Computed values

PbCo2(HPO4)(PO4)(OH)·H2O [P21/m] by r²SCAN+U and HSE06 (remark: has imaginary modes) -> high-frequency relative permittivity 3.19, index of refraction 1.78, optical birefringence 0.043, reflectance in the transparent region below the gap 0.079, αel 19.3 Å³ per formula unit, highest polar longitudinal optical phonon frequency 3796 1/cm
NaSn2(AsO4)3 [R-3c] by HSE06 -> high-frequency relative permittivity 2.79, index of refraction 1.67, optical birefringence 0.015, reflectance in the transparent region below the gap 0.063, αel 23.8 Å³ per formula unit
Föppl-structure Li2O2 by HSE06 -> high-frequency relative permittivity 2.67, wavenumber of the lowest optical phonon at the Γ point 128 1/cm, top of the phonon spectrum at Γ with the LO–TO correction applied 908 1/cm
wurtzite-derived Zn3MoN4 by r²SCAN -> high-frequency relative permittivity 7.05, lattice contribution to the static dielectric constant 6.95, index of refraction 2.66, optical birefringence 0.111, reflectance in the transparent region below the gap 0.205, αel 15.4 Å³ per formula unit
TlV3O8 [P21/m] by HSE06 -> high-frequency relative permittivity 4.52, index of refraction 2.13, optical birefringence 0.285, reflectance in the transparent region below the gap 0.130, αel 21.1 Å³ per formula unit
Mg2SeS [P-4m2] by r²SCAN -> high-frequency relative permittivity 4.01, lattice contribution to the static dielectric constant 2.49, index of refraction 2.00, optical birefringence 0.001, reflectance in the transparent region below the gap 0.111, αel 11.7 Å³ per formula unit
PbZrO4 [I41md] by HSE06 -> high-frequency relative permittivity 4.94, index of refraction 2.22, optical birefringence 0.125, reflectance in the transparent region below the gap 0.144, αel 11.0 Å³ per formula unit
RbZn2(BO3)Br2 [R32] by HSE06 -> high-frequency relative permittivity 2.48, index of refraction 1.57, optical birefringence 0.035, reflectance in the transparent region below the gap 0.050, αel 16.7 Å³ per formula unit
AuV2O6 [P-1] by r²SCAN+U and HSE06 -> high-frequency relative permittivity 5.79, lattice contribution to the static dielectric constant 6.39, index of refraction 2.41, optical birefringence 0.650, reflectance in the transparent region below the gap 0.170, αel 18.0 Å³ per formula unit
CaTi2O4-type MgCr2O4 by r²SCAN+U and HSE06 -> high-frequency relative permittivity 4.60, lattice contribution to the static dielectric constant 11.3, index of refraction 2.15, optical birefringence 0.056, reflectance in the transparent region below the gap 0.133, αel 8.54 Å³ per formula unit; vs experiment: MgCr2O4 (picrochromite, cubic, Fd-3m): refractive index 2 (at 589 nm)
Tl2SnS3 [C2/m] by HSE06 -> high-frequency relative permittivity 7.18, index of refraction 2.68, optical birefringence 0.102, reflectance in the transparent region below the gap 0.208, αel 26.2 Å³ per formula unit
CaZnO2 [Pna21] by r²SCAN -> high-frequency relative permittivity 3.54, lattice contribution to the static dielectric constant 5.28, index of refraction 1.88, optical birefringence 0.031, reflectance in the transparent region below the gap 0.094, αel 6.19 Å³ per formula unit